Within r2SCAN, trigonal Ga3Al5As8 [P3m1, No. 156] is found to have a lowest zone-centre optic mode frequency (negative when imaginary) of 33.53 cm-1, a mean phonon thermal conductivity κ_ph at a temperature of 300 K of 37.88 W m-1 K-1, a basal-plane (⊥ c) lattice thermal conductivity at room temperature of 44.28 W m-1 K-1, a c-axis lattice thermal conductivity at room temperature of 25.10 W m-1 K-1 and an average κ_L at room temperature (isotopically pure) of 38.40 W m-1 K-1.
orthorhombic HfO2 (hafnium dioxide) [Pbca, No. 61] was studied in r2SCAN, where its electron effective mass equals 1.60 m_0.
Within r2SCAN+rVV10, the hexagonal chromium aluminum carbide (0001)/tetragonal Ca4Bi2O(001) interface (remark: this method failed a lab check: work of separation) is found to have a work of separation per unit area of 1.68 J m⁻².
crystalline Tc3Ir on amorphous Al2O3 with 2 O/nm² between them was studied in r2SCAN with HSE06 band edges (remark: a learned potential made the glass; doubtful), where its Schottky barrier to the valence band equals 3.62 eV.
melt-quenched amorphous 66.1Ta2O5–12.5Bi2O3–21.4TiO2 (mol%) was studied in r2SCAN+rVV10 (remark: a learned potential made the glass), where its density ρ equals 7.47 g/cm^3.
triclinic CaFe2(P2O7)2 [P-1, No. 2] was studied in r2SCAN+U, where its bulk-to-shear modulus ratio equals 1.67, its P-wave velocity V_P equals 6.57 km s⁻¹, its shear wave velocity equals 3.79 km s⁻¹, its mean sound speed equals 4.21 km s⁻¹, its Debye temp. equals 547 K and its κ_ph,min equals 1.5 W m-1 K-1.
Within r2SCAN, rhombohedral SrCa6Mg [R-3m, No. 166] is found to have an energy above the hull (EAH) of 104 meV atom⁻¹, a cohesive energy of 1.92 eV atom⁻¹ and a density ρ of 1.73 g/cm^3.
Ta4RhC2 [Cmcm] was studied in r2SCAN, where its closest Ta–C contact distance equals 2.18 Å and its closest Ta–Rh contact distance equals 2.58 Å.
monoclinic CuMg(SeO3)2 [C2/m, No. 12] was studied in r2SCAN, where its electron mass parallel to the b-axis equals 2.7 m_0.
monoclinic AgCd2InS4 [Cm, No. 8] was studied in Boltzmann equation in the hybrid HSE06, where its off-diagonal fraction κ_OD/κ_L at room temperature from phonon Boltzmann transport at the HSE06 level equals 4.21 %, its HSE06 Boltzmann-transport lattice thermal conductivity anisotropy (highest/lowest direction) at room temperature equals 1.36, its lattice contribution to the thermal conductivity at room temperature, minimized over direction (Boltzmann equation, HSE06 hybrid functional) equals 1.95 W m-1 K-1, its avg. phonon linewidth/frequency (300 K, BTE, HSE06) equals 2.35 % and its directionally averaged HSE06 κ_L at room temperature equals 2.22 W m-1 K-1.
orthorhombic BaIrSb2 [Cmcm, No. 63] was studied in r2SCAN+rVV10, where its average volume per atom equals 27.0 Å3/atom.
tetragonal B2AsP [I-42d, No. 122] (temperature: 300) was studied in Boltzmann equation in r2SCAN, where its mean phonon thermal conductivity at room temperature calculated with the r2SCAN functional equals 263.0 W m-1 K-1, its lattice thermal conductivity along the least conductive direction at room temperature (BTE, r2SCAN) equals 262.88 W m-1 K-1, its r2SCAN Boltzmann-transport lattice thermal conductivity anisotropy (highest/lowest direction) at room temperature equals 1.00, its mean phonon Γ/ω at room temperature (r2SCAN BTE) equals 0.12 % and its ratio of coherence conductivity κ_c to total lattice thermal conductivity κ_L at room temperature (BTE with the r2SCAN functional) equals 0.09 %.